Calculated properties

Cs2F6FeV [Fm-3m, no. 225] was studied in r2SCAN+U (remark: the magnetic order is undecided), where its largest site-resolved magnetic moment equals 3.53 μ_B, its saturation magnetic polarisation J_s equals 0.52 T and its energy of the lowest non-ferromagnetic order relative to the ferromagnetic state equals 0.0 meV per magnetic atom.
RbS2Tb [R-3m, no. 166] was studied in r2SCAN+rVV10, where its mass per unit volume equals 4.71 g/cc and its decomposition energy (negative if stable) equals -193 meV per atom.
NiSiTi [F-43m, no. 216] was studied in GGA-PBE, where its Poisson's ratio from the Hill-averaged bulk and shear moduli equals 0.252, its polycrystalline longitudinal elastic wave velocity v_l equals 7.399 km/s, its polycrystalline transverse sound velocity equals 4.260 km/s, its θ_D from the mean sound velocity equals 578.1 K and its m_h* (harmonic average over directions) equals 1.115 m0.
Cl3Ge2Li [P-3m1, no. 164] was studied in r2SCAN+D4, where its heat of formation equals -1.1 eV per atom.
Within GGA-PBEsol, B8MgTi3 [P6/mmm, no. 191] is found to have a heat of formation of -0.8 eV per atom.
AgCl6Cs2Sb double perovskite [Fm-3m, no. 225] (+3.6% equibiaxial strain in (111)) was studied in GLLB-SC, where its calculated minimum vertical band gap equals 3.252 eV.
Within r²SCAN, Be2F8NaRb3 [P-3m1, no. 164] is found to have a mass per unit volume of 3.53 g/cc, a decomposition energy (negative if stable) of -4 meV per atom and a cohesive energy of 4.58 eV per atom.
Au2IBr [Cmme] (gap: HSE06, wavelength: 589, thickness: 500) was studied in r2SCAN+rVV10 with independent particles and HSE06's gap, where its ε_∞ (IPA) equals 6.36.
PbIBr [Pnma] was studied in HSE, where its calculated band gap equals 3.2 eV.
CePt3 [Pm-3m, no. 221] was studied in r²SCAN, where its V/N equals 18 Å³/atom.
The (100) surface of FeB-type HfSi [Pnma] (10.3 Å film) was studied in LDA (VWN) (remark: doubtful: it includes the strain energy of another functional's geometry), where its surface energy γ equals 2.7 J/m2.
CaCl4Cs2 [Pbam, no. 55] was studied in r2SCAN+rVV10, where its heat of formation equals -2.5 eV per atom.
MgSb2O4 [P42/mbc] was studied in the Bethe-Salpeter equation (on r2SCAN's bands), where its lowest singlet exciton binding energy from the Bethe–Salpeter equation equals 0.464 eV, its splitting between the lowest singlet and the lowest bright exciton equals 356 meV, its offset above S_1 of the lowest singlet exciton that is not optically dark equals 254 meV and its ΔE_ST equals 248.1 meV.
Within r2SCAN+D4, Si2I2Br3 [P-1] is found to have a heat of formation of -0.4 eV per atom.
Measurements on the (321) surface of Mo (Im-3m) find a work function of 4.14 eV ((321) face, relative to emitter average, field emission). Within r²SCAN, the (321) surface of Mo [Im-3m] is found to have a work function Φ of 4.2 eV.
YPt2Ga3 [P6/mmm] was studied in r²SCAN, where its heat of formation equals -0.8 eV per atom.
Co2Ge3Mg3 [Cmcm, no. 63] was studied in r2SCAN, from the Fermi surface, where its average plasma frequency equals 3.35 eV.
LiScS2 [R-3m] was studied in MS2, where its m_h* (harmonic average over directions) equals 0.541 m0.
Within PET-OMat-S (machine-learned potential), GaInP2 [P3m1, no. 156] (shear strain of +5.4% between the [1-100] and [11-20] directions) is found to have a wavenumber of the lowest-lying optical phonon at the Brillouin zone centre (negative if imaginary) of 61.21 1/cm.
CuPt [Pm-3m, no. 221] was studied in LDA, where its heat of formation equals -0.1 eV per atom.
NiCuAl2 [P4/mmm] was studied in GGA-PBEsol, where its elastic tensor component C13 equals 134.8 GPa, its elastic tensor component C33 equals 197.6 GPa, its elastic tensor component C44 equals 119.0 GPa, its Drude plasma energy ħω_p averaged over directions equals 6.891 eV, its bare in-plane plasma frequency ω_p,ab equals 6.979 eV and its ħω_p,c equals 6.711 eV.
Al3Ga2Sb4Si [C2, no. 5] was studied in r²SCAN, where its heat of formation equals -0.1 eV per atom.
Experimentally, Ti0.5Al0.5N (alloy) has a Young's modulus of 450 GPa (film, approximate, sputtered coating, residual stress -1.5 GPa). AlN2Ti [P-4m2, no. 115] was studied in MACE-MPA-0 (machine-learned potential), where its polycrystalline shear modulus in the Voigt-Reuss-Hill approximation equals 75.52 GPa, its aggregate Young's modulus Y (VRH) equals 199.2 GPa, its elastic tensor component C11 equals 308.9 GPa, its elastic tensor component C12 equals 124.5 GPa, its elastic tensor component C13 equals 142.1 GPa and its elastic tensor component C33 equals 225.1 GPa.
Within GGA-PBE, Cl2CrCs2I2 [Cmce, no. 64] is found to have a magnetization M of 0.6 μ_B/atom.